DFT results

* WTi₃ [Cmmm]: PBEsol+DMFT Sommerfeld coefficient γ 22.696 mJ/(mol K²)
* ordered TiBr₂I₀.₅Cl₀.₅ [Pm]: PBEsol+DMFT Sommerfeld coefficient γ 18.316 mJ/(mol K²)
* MoCo₃ [R-3m]: PBEsol+DMFT Sommerfeld coefficient γ 18.500 mJ/(mol K²)
* IrPt₂, slab cut parallel to the (10-10) plane, ~12 Å slab cut parallel to {211} of the cubic parent structure, with Pd occupying the outermost Pt sites: PBEsol+DMFT Sommerfeld coefficient γ 10.677 mJ/(mol K²)
* ScPtRh₂ [P4/mmm], P = 10 GPa: PBEsol+DMFT Sommerfeld coefficient γ 7.712 mJ/(mol K²)
* Ti₃AlC [Pm-3m]: PBEsol+DMFT Sommerfeld coefficient γ 7.670 mJ/(mol K²)
* Ti₂W₂CN (100) surface [I-4m2], 6.3 Å thick film: PBEsol+DMFT Sommerfeld coefficient γ 11.394 mJ/(mol K²)
* Y₃TiO [Pm-3m]: PBEsol+DMFT Sommerfeld coefficient γ 21.190 mJ/(mol K²)
* LaRhNiSnSb [P4/nmm], -2% (100) biaxial strain: PBEsol+DMFT Sommerfeld coefficient γ 8.055 mJ/(mol K²)
* Ca₂LaNi [P4mm]: PBEsol+DMFT Sommerfeld coefficient γ 8.960 mJ/(mol K²)
* Mn2Ir3Zn [P4/mmm]: PBEsol+DMFT (remark: not the ground state) Sommerfeld coefficient γ 33.342 mJ/(mol K²)
* PtCo₂PdNi₄ [Pmmm], -0.5% [100] uniaxial strain: PBEsol+DMFT Sommerfeld coefficient γ 191.44 mJ/(mol K²)